Simulation summary

## quartz (SiO<sub>2</sub>) in P3<sub>2</sub>21, Mg–Li defect pair (Mg<sub>Si</sub>–Li<sub>i</sub>)
HSE results
remark: shallow levels aren't counted
lower limit of the stable charge-state range: -1 e

## wurtzite GaN, F–F defect pair (F<sub>i</sub>–F<sub>i</sub>)
HSE results
remark: shallow levels aren't counted
lower limit of the stable charge-state range: -2 e

## baddeleyite (ZrO<sub>2</sub>), La–Ti defect pair (La<sub>Zr</sub>–Ti<sub>Zr</sub>)
HSE results
remark: shallow levels aren't counted
lower limit of the stable charge-state range: -2 e

## bixbyite In2O3 in Ia-3, C on O's site next to Mo on In's site
HSE results
remark: a level of C_O–Mo_In may be missing; shallow levels aren't counted
lower limit of the stable charge-state range: 1 e

## monoclinic HfO2 in P21/c, interstitial H next to interstitial N
HSE results
remark: the host may rearrange around H_i–N_i(-4); H_i–N_i(-4) may not be converged; H_i–N_i can rearrange into a lower defect; shallow levels aren't counted
lower limit of the stable charge-state range: -4 e

## 4H-SiC in P63mc, B on C's site next to interstitial F
HSE results
remark: shallow levels aren't counted
lower limit of the stable charge-state range: -2 e

## zinc-blende ZnSe in F-43m, In on Zn's site next to a vacancy of Zn
HSE results
remark: shallow levels aren't counted
lower limit of the stable charge-state range: -1 e

## hafnon (HfSiO<sub>4</sub>), Si–Ti defect pair (Si<sub>Hf</sub>–Ti<sub>Hf</sub>)
HSE results
remark: Si_Hf–Ti_Hf(-4) may not be converged; shallow levels aren't counted
lower limit of the stable charge-state range: -4 e

## β-Si3N4 in P63/m, Zr on Si's site
HSE results
remark: some electrons of Zr_Si(-2) may be the host's own; shallow levels aren't counted
lower limit of the stable charge-state range: -2 e

## rutile GeO<sub>2</sub>, Si–vacancy defect pair (Si<sub>Ge</sub>–v<sub>Ge</sub>)
HSE results
remark: Si_Ge–v_Ge(-4) may not be converged; Si_Ge–v_Ge can rearrange into a lower defect; shallow levels aren't counted
lower limit of the stable charge-state range: -4 e